Simulation summary

| Formula | Space group | Case | Method | Substitutional energy [eV] |
|---|---|---|---|---|
| Zr3Pt5 intermetallic | P4/mmm | Na substitutional on Zr (14-fold site), 1 out of 12 | SevenNet-0 (machine-learned potential) | 2.1 |
| GeSi3C3Sn | Amm2 | N substituting for C (4-fold site), 1 in 12 | PBEsol | -1.6 |